DFT results

H7LaNi5 [#36] by r²SCAN -> conventional cell volume 426.9 Å³, number of formula units Z 4, volume per atom 8.210 Å³
CuOSSr [#63] by r2SCAN+rVV10 -> conventional cell volume 298.1 Å³, number of formula units Z 4
AgLiO2 [#53] by r²SCAN -> conventional cell volume 91.87 Å³, number of formula units Z 2
P2NH3I4 [P1] by PBE+D3 -> conventional cell volume (Z = 2) 502.8 Å³
P2SrTc2 [#139] by r²SCAN -> conventional cell volume 187.1 Å³, number of formula units Z 2, volume per atom 18.71 Å³
Au3Cu [Cmmm] by EAM (force field) -> conventional cell volume (Z = 2) 126.4 Å³
CaHf2O6Pb [#25] by SevenNet-l3i5 (machine-learned potential) -> conventional cell volume 142.9 Å³, number of atoms in the cell 10
BiNiP [#29] by GGA-PBEsol -> conventional cell volume 213.5 Å³, number of atoms in the cell 12
S2SeSn3 [#12] by N12 -> conventional cell volume (Z = 2) 298.3 Å³, volume per atom 24.86 Å³
O2Y3 [#166] by r²SCAN -> conventional cell volume (hexagonal axes, Z = 3) 269.7 Å³
CIn2S [#160] by PET-MAD-S 1.6 (machine-learned potential) -> conventional cell volume (hexagonal axes, Z = 3) 250.8 Å³, volume per atom 20.90 Å³
LaZn4Ga [P-6m2] by GGA-PBEsol -> conventional cell volume 106.5 Å³, number of formula units Z 1